* Th2S3-type titanium(III) oxide (Pnma, No. 62), Hf_Ti defect (site 2 of 2), with 4.17% hafnium: vdW-DF2 calculated gap between the highest occupied and lowest unoccupied levels 0.144 eV
* Na2Ba3PaS6 (C2/m): r²SCAN+rVV10 shifted to the HSE06 gap refractive index n (λ → ∞) 2.10, ε_inf 4.42, real refractive index (589 nm) 2.20, static electronic birefringence 0.037, double refraction for 589 nm light 0.053, lowest photon energy with direct absorption coefficient α_dir ≥ 1 μm⁻¹ 2.26 eV
* CsLaNb2O7 (P4/mmm): DD-RSH-CAM with spin-orbit coupling calculated Eg^dir − Eg (DD-RSH-CAM) 0.23 eV
* LiV4OF11 (P1, No. 1): r²SCAN+U O quadrupolar coupling constant CQ (absolute value) 0.893 MHz, highest ν_NQR(O) 0.254 MHz
* Mg2Pd2Ga3 (C2/m): r²SCAN relative increase in electrical resistivity with temperature at 300 K 0.35 % per K, resistivity ρ at T = 77 K 2.6 μΩ-cm, resistivity of a 8 nm nanowire along the most favorable of the three axes at 300 K 22 μΩ-cm, electronic mean free path λ at T = 300 K weighted by contribution to the current 11 nm, Drude lifetime τD at T = 300 K 11 fs, electronic thermal conductivity κe at 300 K estimated using the Wiedemann-Franz law 50 W/(m K)
* Sc5HfPt6 (Immm, No. 71): r²SCAN Bader volume averaged over Sc sites 10.2 Å3, Bader volume averaged over Hf sites 12.4 Å3, Bader volume averaged over Pt sites 25.2 Å3
* MnV3Sb2(PO4)6 (P1): r²SCAN+U energy above the hull (EAH) 63 meV/atom, crystallographic density Dx 3.58 g/cc, SOC-corrected formation energy -2.327 eV/atom
* K2NiP (Cmcm, No. 63): r²SCAN (remark: the magnetic order is undecided) site magnetic moment (max.) 0.75 Bohr magnetons, magnitude of the spin polarization at the Fermi level 100 %
* SrCaP2 (P-62m, No. 189), positive charge carriers (holes): HSE06+SOC Seebeck coefficient α for a doping density of 1e+18/cm³ at 600 K 566 μV K⁻¹, Seebeck coefficient α for a doping density of 1e+19/cm³ at 600 K 370 μV K⁻¹, Seebeck coefficient α for a doping density of 1e+20/cm³ at 600 K 187 μV K⁻¹, Seebeck coefficient α for a doping density of 1e+21/cm³ at 600 K 59 μV K⁻¹
* Ba2SnO4(001) on top of zinc-blende BN(100): r²SCAN+rVV10 with HSE06 band edges valence band offset (film relative to the substrate) -2.08 eV, conduction band offset (film relative to the substrate) -3.45 eV
* CVMo (P-3m1, No. 164), 2/2 SL: GGA-PBEsol electronic density of states near the Fermi level (within about 0.4 eV) 0.517 states/eV per atom
* Ag2AlBTe4 (I-4, No. 82): r²SCAN bulk elastic modulus 54 GPa
* ScMnCu4Al2 (P4/mmm, No. 123): r²SCAN width of the hyperbolic frequency range 0.00 eV, average interband dielectric loss factor ε″ over the 800–2500 nm band 30
* K3SmAs2S8 (C2/c, No. 15): r²SCAN+rVV10 G 10.8 GPa, Young's modulus E 27.2 GPa, Poisson's ratio (μ) 0.27, crystallographic density Dx 2.96 g/cc, hydrostatic bulk modulus 18.0 GPa, elastic anisotropy (universal index) 0.71
* Rb2YNpS4 (P2/m): r²SCAN+rVV10 shifted to the HSE06 gap calculated onset–gap separation (E_onset − E_gap) 0.10 eV, lowest photon energy with direct absorption coefficient α_dir ≥ 10 μm⁻¹ 2.71 eV, direct absorption coefficient at 589 nm 0.78 per μm, ideal solar cell efficiency for a 0.5 μm thick absorber with direct absorption only 19.4 %
* Pt5AlP (P4/mmm), electrons: r²SCAN+SOC (remark: The undoped crystal's own electrons and holes change the coefficient by 10 μV/K or more up to 10²¹ per cm³ at 300 K, up to 10²¹ at 600 K and up to 10²¹ at 900 K, and the second set's often at heavier doping and lower temperature too. Those values hang on the overlap, and on giving electrons and holes the same relaxation time. r2SCAN can close a real gap. HSE06 gives these bands no gap) Seebeck coefficient α for a doping density of 1e+18/cm³ at 600 K -3 μV K⁻¹, Seebeck coefficient α for a doping density of 1e+19/cm³ at 600 K -3 μV K⁻¹, Seebeck coefficient α for a doping density of 1e+20/cm³ at 600 K -4 μV K⁻¹, Seebeck coefficient α for a doping density of 1e+21/cm³ at 600 K -12 μV K⁻¹
* MgHg3S4 (P-43m, No. 215): r²SCAN+rVV10 reciprocal of the direction-averaged inverse hole effective mass 0.261 mₑ
* Y3NiAl3Ge2 (P-62m, No. 189): r²SCAN mean force-constant self-term for Y 131 N/m, mean force-constant self-term for Ni 83 N/m, mean force-constant self-term for Al 95 N/m, mean force-constant self-term for Ge 117 N/m
* CuFeO3 (C2/m, No. 12): r²SCAN+U volume per atom 10 Å^3/atom
* CaSbO2I (P21/m, No. 11): HSE calculated smallest direct gap 4.26 eV
* SrSc2Zn9 (R-3m, No. 166): r²SCAN real relative permittivity (n² − k²) at 633 nm -4.3, Im(ε) at 633 nm 9.3
* ZrPtSn (F-43m): r²SCAN magnetization M 0.0 μB per atom
* CoPt6Ge (Fmmm, No. 69): r²SCAN magnetization M 0.0 μB per atom
* Ti2FePtSb2 (I-42d, No. 122), for T = 600 K: r²SCAN frequency below which phonons contribute 50% of κL in 100 nm grains 68 cm^-1, frequency below which phonons contribute 90% of κL in 100 nm grains 173 cm^-1